Calculated properties

When Ca6Mg2N (Fm-3m) is calculated with r2SCAN meta-GGA, the B0 is 28 GPa.
We ran r2SCAN+rVV10 with HSE06 band edges on the ZnO(101̄0) [P6₃mc]/SiO₂(001) [P4₁2₁2] interface and found that its Ev(ZnO) - Ev(SiO₂) is 2.00 eV and its Ec(ZnO) - Ec(SiO₂) is -3.03 eV.
When LiMoO2 (R-3m) is calculated with r2SCAN+U, the splitting between the top valence band and the next same-spin band is 0.10 eV.
We ran r2SCAN+rVV10 on In₂Te₂Se (Cc, monoclinic) and found that its ΔHf is -0.5 eV atom⁻¹.
When RbCeGaS4 (P21/m) is calculated with r2SCAN+rVV10, the splitting of the top two valence bands is 0.50 eV.
When Na₂CeVF₈ (P2/m, monoclinic) is calculated with r2SCAN+U, the average Na Bader charge is 0.91 e, the average Ce Bader charge is 2.36 e, the average V Bader charge is 2.13 e and the average F Bader charge is -0.79 e.
When Pnnm Pd2B(110) on P61 In2Se3(10-10) is calculated with r2SCAN+rVV10 (remark: this method failed a lab check: work of separation), the ideal work of separation is 1.25 J/m2.
When Pt₂HfIn (P6₃/mmc, hexagonal) is calculated with r2SCAN meta-GGA, the plasma energy ħω_p is 4.54 eV, the RMS Fermi velocity is 5.56 ×10⁵ m/s, the λ × ρ0 is 14.4 ×10⁻¹⁶ Ω m², the lowest plasma frequency ωp is 3.54 eV, the maximum Drude plasma frequency is 4.96 eV and the best-axis ρλ is 12.6 ×10⁻¹⁶ Ω m².
When V₂In (I4/mmm, tetragonal) is calculated with r2SCAN+rVV10, the B0 is 94 GPa.
We ran HSE06 hybrid DFT on Sr₁₀InRu₄O₂₀ (I4/m, tetragonal) and found that its theoretical band-gap energy is 0.7 eV.
We ran v2-sregTM on CaNiPN (P4/nmm, tetragonal) and found that its DOS near EF (about ±0.2 eV) is 0.397 states/eV per atom.
When Fm-3m CaF2(110) on Cmc21 Bi2SiO5(110) is calculated with r2SCAN+rVV10 with HSE06 band edges, the Ev(CaF₂) - Ev(Bi₂SiO₅) is -2.70 eV and the Ec(CaF₂) - Ec(Bi₂SiO₅) is 3.05 eV.
We ran r2SCAN + spin-orbit coupling on p-type conduction in BaMg₄Si₃ (P4/mmm, tetragonal) (remark: The undoped crystal's own electrons and holes change the coefficient by 10 μV/K or more up to 10²¹ per cm³ at 300 K, up to 10²¹ at 600 K and up to 10²¹ at 900 K, and the second set's often at heavier doping and lower temperature too. Those values hang on the overlap, and on giving electrons and holes the same relaxation time. r2SCAN can close a real gap. HSE06 gives these bands no gap) and found that its absolute Seebeck coefficient S(T = 300 K) at doping level N = 1e+18 cm⁻³ is 24 μV/K, its absolute Seebeck coefficient S(T = 300 K) at doping level N = 1e+19 cm⁻³ is 25 μV/K, its absolute Seebeck coefficient S(T = 300 K) at doping level N = 1e+20 cm⁻³ is 30 μV/K and its absolute Seebeck coefficient S(T = 300 K) at doping level N = 1e+21 cm⁻³ is 52 μV/K.
We ran r2SCAN+rVV10 on YPaS4 (C2/m) (at 300 K) and found that its lattice thermal conductivity κL of an individual 100 nm crystallite along the a axis is 2.2 W/m·K, its lattice thermal conductivity along the b axis within a single 100 nm grain is 7.4 W/m·K and its phonon thermal conductivity in the c direction inside one 100 nm grain is 5.1 W/m·K.
We ran HSE06 hybrid DFT on a tungsten-for-tantalum substitution in wolframite-type scandium tantalate and found that its charge-state transition level (0/+) referenced to the VBM is 3.97 eV, its charge-state transition level (0/+) under the CBM is 1.85 eV, its charge-state transition level (3-/2-) referenced to the VBM is 5.28 eV and its charge-state transition level (3-/2-) under the CBM is 0.54 eV.
We ran r2SCAN meta-GGA on a neutral missing lanthanum atom in MgLaRh₄ (F4̄3m, cubic) (24-atom supercell, elemental reference states) and found that its formation energy E_f is 3.7 eV.
We ran HSE06 + spin-orbit coupling on Zr₃Ni₄Bi₂Sb₂ (I4̄2m, tetragonal) and found that its intrinsic carrier density at room temperature is 2.9e+14 cm⁻³, its intrinsic carrier density at 600 K is 2.9e+17 cm⁻³ and its intrinsic carrier density at 900 K is 4e+18 cm⁻³.
We ran r2SCAN meta-GGA on Sr₂Ni₂Ge (C2/c, monoclinic) and found that its Sr 4d partial density of states at the Fermi level per eV per Sr atom is 0.41, its Ni 3d partial density of states at the Fermi level per eV per Ni atom is 0.54, its Ge 4s partial density of states at the Fermi level per eV per Ge atom is 0.024 and its Ge 4p partial density of states at the Fermi level per eV per Ge atom is 0.74.
When C6H7ClO3 (Pnma) is calculated with r2SCAN+rVV10 shifted to the HSE06 gap, the long-wavelength limit of the optical refractive index n∞ is 1.74, the high-frequency dielectric constant is 3.02, the optical constant n at 589 nm is 1.79, the Δn(λ → ∞) is 0.371, the birefringence value (Δn) at λ = 589 nm is 0.431 and the Abbe number is 20.
We ran r2SCAN meta-GGA on CsYO2 (P63/mmc) and found that its ΔHf is -2.9 eV atom⁻¹.
When antisite gallium on the antimony sublattice in tetragonal double perovskite Sr₂GaSbO₆ is calculated with r2SCAN with HSE06 band edges, the zero-phonon line (ZPL) for electron capture at q = -1 is 1.91 eV, the structural relaxation energy after a defect of charge -1 captures an electron is 1.02 eV, the average phonon energy for electron capture in charge state -1 is 50 meV, the lower bound on the HR factor for electron capture at charge -1 is 20.3, the classical activation energy for non-radiative electron capture by a centre of charge -1 is 0.20 eV and the emission peak energy for radiative electron capture in charge state -1 is 0.89 eV.
We ran r2SCAN meta-GGA on Y₂Ir₂Cu (C2/c, monoclinic) and found that its Y 4d partial density of states at the Fermi level per eV per Y atom is 0.38, its Ir 5d partial density of states at the Fermi level per eV per Ir atom is 0.38 and its Cu 3d partial density of states at the Fermi level per eV per Cu atom is 0.16.
When LaAg₂O₄ (C2/c, monoclinic) is calculated with r2SCAN meta-GGA, the oxygen 2p occupation number per atom is 4.9 and the occupied O 2p band center relative to the valence band maximum is -3.02 eV.
When MgFe₂RuC (P4/mmm, tetragonal) is calculated with r2SCAN meta-GGA, the DOS(EF) is 0.32 per eV per atom.
When InGa₂Te₂Se (Cm, monoclinic) is calculated with HISS+SOC, the theoretical lowest direct band-gap energy E_dir is 1.978 eV.
When nickel trichloride (NiCl₃) (P312, trigonal) is calculated with r2SCAN+U+rVV10, the volume per atom is 21 Å³ per atom.
When Sr₂Ir₃PtGe₄ (P4̄m2, tetragonal) is calculated with r2SCAN meta-GGA, the average Sr Bader charge is 1.41 e, the average Ir Bader charge is -1.08 e, the average Pt Bader charge is -0.82 e and the average Ge Bader charge is 0.31 e.
We ran r2SCAN meta-GGA on Ni₁₂ZnGa₃ (P4/mmm, tetragonal) and found that its average Ni Bader charge is -0.14 e, its average Zn Bader charge is 0.32 e and its average Ga Bader charge is 0.46 e.
When Ni₅PtTe₁₂ (C2/m, monoclinic) is calculated with r2SCAN+rVV10, the plasma energy ħω_p is 3.01 eV, the RMS Fermi velocity is 4.28 ×10⁵ m/s, the λ × ρ0 is 25.5 ×10⁻¹⁶ Ω m², the lowest plasma frequency ωp is 2.79 eV, the maximum Drude plasma frequency is 3.17 eV and the best-axis ρλ is 23.6 ×10⁻¹⁶ Ω m².
We ran r2SCAN meta-GGA on ZnTaO₃F (P1̄, triclinic) and found that its B0 is 74 GPa.
When AgAu3Al (P21/c) is calculated with r2SCAN meta-GGA, the Vzz(Ag) is -2.60 ×10²¹ V/m², the Vzz(Al) is 1.73 ×10²¹ V/m², the η of the EFG at Al is 0.93, the unsigned quadrupole coupling constant (QCC) of Al is 6.12 MHz and the highest-frequency Al NQR line is 1.64 MHz.
We ran DFT (PBEsol) on the (110) face of MoNiP (Pnma, orthorhombic) (9.2 Å thick film) and found that its DOS near EF (about ±0.2 eV) is 0.757 states/eV per atom.